Computed values

InLiPb$_2$S$_4$ [C2/m]
functional: PBEsol, harmonic
ratio of upper to lower edge frequency of the lowest phonon band gap (PBEsol, 1 if no gap): 1
phonon zero-point energy (ZPE) with the PBEsol functional: 27.1 meV/atom
harmonic lattice entropy at 298 K from PBEsol phonons: 304.8 J/(mol K)

Ac4Rh3P [Pm-3m]
functional: PBEsol, harmonic
ratio of upper to lower edge frequency of the lowest phonon band gap (PBEsol, 1 if no gap): 1.72
phonon zero-point energy (ZPE) with the PBEsol functional: 17.6 meV/atom
harmonic lattice entropy at 298 K from PBEsol phonons: 388.8 J/(mol K)

CsCu$_3$S$_2$ [P$\bar{3}$m1], element: Cu
functional: PBEsol, harmonic
ratio of upper to lower edge frequency of the lowest phonon band gap (PBEsol, 1 if no gap): 1.53
phonon zero-point energy (ZPE) with the PBEsol functional: 31.2 meV/atom
harmonic lattice entropy at 298 K from PBEsol phonons: 236.4 J/(mol K)
isochoric heat capacity at T = 298 K from harmonic lattice dynamics (DFT-PBEsol): 138.0 J/(mol K)
Cu-projected mean phonon frequency from PBEsol: 141 1/cm
PBEsol rms displacement of Cu along one axis at 298 K: 0.156 Å

Al$_2$MgPt [Cmcm], element: Pt
functional: PBEsol, harmonic
ratio of upper to lower edge frequency of the lowest phonon band gap (PBEsol, 1 if no gap): 1.12
phonon zero-point energy (ZPE) with the PBEsol functional: 38.3 meV/atom
harmonic lattice entropy at 298 K from PBEsol phonons: 116.0 J/(mol K)
Pt-projected mean phonon frequency from PBEsol: 108 1/cm
PBEsol average force constant of platinum: 167 N/m
PBEsol rms displacement of Pt along one axis at 0 K: 0.0307 Å

cubic Rb2TiF6 [Fm-3m]
functional: PBEsol, harmonic
ratio of upper to lower edge frequency of the lowest phonon band gap (PBEsol, 1 if no gap): 1.14
phonon zero-point energy (ZPE) with the PBEsol functional: 42.0 meV/atom
harmonic lattice entropy at 298 K from PBEsol phonons: 319.5 J/(mol K)
isochoric heat capacity at T = 298 K from harmonic lattice dynamics (DFT-PBEsol): 194.4 J/(mol K)
PBEsol frequency of the octahedral tilting mode (imaginary modes shown as negative): 19 1/cm